{"compound": "Zn₄PdCa₂Si₃", "space_group": "#115", "method": "HSE06 hybrid DFT", "calculated band-gap energy [eV]": 0.00}
{"compound": "MgZrCoIn", "space_group": "P42/mmc", "method": "r2SCAN meta-GGA", "calculated band-gap energy [eV]": 0.00}
{"compound": "Sb", "space_group": "#225", "system": "without spin polarization", "method": "r2SCAN meta-GGA", "calculated band-gap energy [eV]": 0.00, "observed": "Sb (amorphous): band gap = 0.1 eV"}
{"compound": "In3Ga3P4As2", "space_group": "C222", "system": "1 + 1 superlattice", "method": "r²SCAN0", "calculated band-gap energy [eV]": 2.11}
{"compound": "1T-PtS2", "space_group": "P-3m1", "method": "r²SCAN+rVV10, corrected for spin-orbit coupling", "calculated band-gap energy [eV]": 0.83, "observed": "band gap = 0.95 eV"}
{"compound": "Sb₂TeSe₅", "space_group": "#63", "method": "r²SCAN+rVV10", "calculated band-gap energy [eV]": 0.00}
{"compound": "Ga₄InSb₅", "space_group": "#160", "system": "at 3 GPa", "method": "HSE06 hybrid DFT", "calculated band-gap energy [eV]": 0.74}
{"compound": "Sr5(BO3)3Cl", "space_group": "C2221", "method": "HSE06 hybrid DFT", "calculated band-gap energy [eV]": 5.66}
{"compound": "In₂Zn₅Te₈", "space_group": "#119", "method": "HSE06 hybrid DFT", "calculated band-gap energy [eV]": 1.49}
{"compound": "TaNaTe₂", "space_group": "#11", "method": "HSE06 hybrid DFT", "calculated band-gap energy [eV]": 0.00}
{"compound": "SrGeSO₆", "space_group": "#149", "method": "HSE06 hybrid DFT", "calculated band-gap energy [eV]": 5.74}
{"compound": "Ti₇ZrZn₁₆O₃₂", "space_group": "#5", "method": "r²SCANh", "calculated band-gap energy [eV]": 3.84}